Computed values

r2SCAN gives CaPdO3 [P6322] a hole mass (in the ab plane) of 15 m_e and a hole mass (along c) of 1.7 m_e.

r²SCAN+SOC gives tetragonal La2Au4GaGe3 [#115] a density of states within about 0.4 eV of the Fermi level of 0.345 states/eV per atom.

r²SCAN+rVV10 predicts that orthorhombic Ag2HgSnSe2S2 [#42] has a vibrational free energy (50 K) of 23 meV/atom, a vibrational free energy (100 K) of 15 meV/atom, a vibrational free energy (200 K) of -15 meV/atom, a vibrational free energy (298 K) of -56 meV/atom, a vibrational free energy (600 K) of -224 meV/atom and a vibrational free energy (1000 K) of -506 meV/atom.

HSE06 + spin-orbit coupling predicts that monoclinic Sb3AsTe6 [#11] has a undoped conductivity over relaxation time (300 K) of 0.017 ×10¹⁸ per Ω m s, a undoped conductivity over relaxation time (600 K) of 0.54 ×10¹⁸ per Ω m s and a undoped conductivity over relaxation time (900 K) of 1.9 ×10¹⁸ per Ω m s.

HSE06 gives monoclinic C6H9N3OS [#14] a calculated least direct gap of 4.24 eV and a calculated band gap with spin-orbit coupling of 4.24 eV.

r2SCAN predicts that monoclinic Sc6Bi3TeS2 [#12] has a mean distance from Te to its 6 nearest neighbours of 2.910 Å and a mean distance from S to its 6 nearest neighbours of 2.689 Å.

DD-RSH-CAM gives a vacancy on the oxygen sublattice (V_O) in rhombohedral ZnInGaO4 (indium gallium zinc oxide) [#160] (site at 0 0 0.36, multiplicity 3, Wyckoff letter a) (remark: further charges may be stable) a transition level above valence band (+2/0) of 3.84 eV and a transition level below conduction band (+2/0) of 0.63 eV.

HSE06 gives ZrHSCl [R3m] a calculated band gap of 3.0 eV.

r2SCAN predicts that tetragonal Ti2Rh2Sn [#127] has a shear modulus of 61.3 GPa, a Young's modulus of 164 GPa, a Poisson ratio of 0.34, a density of 8.56 g/cm³, a hydrostatic bulk modulus of 171 GPa and a universal anisotropy index of 0.38.

r2SCAN predicts that Sc2TiRh3 [Cmmm] has a formation energy of -1.0 eV per atom.

HSE06 gives RuPS3 [C2/m] a calculated least direct gap of 1.49 eV and a calculated band gap with spin-orbit coupling of 1.38 eV.

r²SCAN+rVV10 predicts that trigonal Pd2V5Mo2N6 [#156] has a bulk modulus of 310 GPa.

HSE06 with r²SCAN's spin-orbit shift gives 1L-ZrSSe/1L-PtTe2 (remark: unreliable, as it has next to no gap) a calculated lower sheet's gap of 0.646 eV and a calculated upper sheet's gap of 1.376 eV.

r²SCAN+rVV10 gives substitutional gold on the magnesium site (Au_Mg) (13-fold site) in tetragonal Mg3RhAg2 [#123] (site fraction 1/12) a substitution energy of 0.7 eV.

r²SCAN+U predicts that monoclinic Li2FeTiO4 [#9] has an electron effective mass of 1.70 electron masses.

PBEsol gives tetragonal ordered Hf0.5Zr0.5Zn [#123] a formation energy of -0.3 eV per atom.

r²SCAN+rVV10 gives monoclinic Sn2PtS6 [#12] a formation energy of -0.6 eV per atom.

PBEsol predicts that hexagonal AgAl3 [#194] has a density of states within about 0.2 eV of the Fermi level of 0.449 states/eV per atom.

r2SCAN gives the (110) surface of Hf2NbGa [P4/mmm] (7.3 Å film) a surface energy of 1.9 J/m².

r2SCAN gives La2Pt4SnSi3 [P-4m2] a mean Bader basin volume (La) of 20.5 Å³, a mean Bader basin volume (Pt) of 23.5 Å³, a mean Bader basin volume (Sn) of 17.6 Å³ and a mean Bader basin volume (Si) of 13.7 Å³.

r²SCAN + spin-orbit coupling gives HfCoRhAl [F-43m] an orbital moments (spins along c, Co) of 0.051 μB, an orbital moments (spins along c, Rh) of 0.015 μB and an orbital moments (spins along a, Co) of 0.048 μB.

r2SCAN gives In2S3 [Imm2] a calculated smallest direct gap of 1.327 eV. Experimentally, In2S3 (β, I41/amd) has a smallest direct gap of 2.03 eV (300 K, optical).

r²SCAN+rVV10 predicts that amorphous 92.5TiO2–7.5Ta2O5 (mol%) (remark: a learned potential made the glass; this method failed its lab check; its conductivities tend to be low) has a Allen-Feldman thermal conductivity at 300 K of 1.09 W/(m K) and a thermal diffusivity at 300 K of 0.419 mm²/s.

r²SCAN+rVV10 predicts that monoclinic Cs2NpO2S2 [#12] has an electrons per atom (filled shells, O 2p) of 4.3, a band centre from the valence band top (filled shells, O 2p) of -3.49 eV, an electrons per atom (filled shells, S 3p) of 4.7 and a band centre from the valence band top (filled shells, S 3p) of -0.91 eV.

HSE06 gives LaNi2O4 [C2/c] a calculated least direct gap of 2.09 eV.

r²SCAN with hybrid band edges, after melting in r²SCAN predicts that amorphous ZrO2 on Ge (remark: this method failed its lab check) has an electron barrier of 2.255 eV and a hole barrier of 2.575 eV. When the interface of Ge with ZrO2 is measured, the conduction band offset is 1.79 eV (ZrO2's edge is the higher, film, oxide grown by PLD, XPS) and the valence band offset is 3.22 eV (Ge's edge is the higher, film, ultrathin interfacial GeOx or Zr-O-Ge bonding, synchrotron photoemission).

HSE06 predicts that moganite (silicon dioxide) has a calculated band gap of 7.8 eV. As measured, SiO2 (amorphous, fused silica) has a band gap of 9.0 eV (298 K).

r2SCAN predicts that orthorhombic ScCu5In7 [#44] has a unscreened plasma energy of free electrons of 4.75 eV, a least unscreened plasma energy over polarisations of 4.45 eV, a lowest plasmon of 12.18 eV, a plasmonic quality −ε1/ε2 at 633 nm of 0.29, a sunlight absorbed by an opaque piece of 31 % and a daylight through a 10 nm film of 10 %.

r2SCAN gives RbLaW2O8 [C2/m] a formation energy of -2.8 eV per atom.

a dielectric-dependent hybrid + spin-orbit coupling predicts that LaAl0.75In0.25O3/CaZr0.25Sn0.75O3 on YGa0.5Lu0.5O3(001) (remark: this method failed a lab check: barrier for electrons) has an electron barrier from the first layer into the second of -1.220 eV.

r²SCAN+rVV10 predicts that KLuPo2 [R-3m] has a calculated band gap of 1.4 eV.

r²SCAN+U predicts that tetragonal Fr3Co2F7 [#139] has an electron density of states mass of 45 m_e, an effective density of conduction states at 300 K of 7.5e+21 per cm³, a distance to the next conduction band of its spin of 0.00 eV, a hole mass of 16 m_e, a hole density of states mass of 14 m_e and an effective density of valence states at 300 K of 1.3e+21 per cm³.